According to LDA, ZnSiO3 in #12 has a cell volume of 183.5 Å³ and a number of atoms in the cell of 20.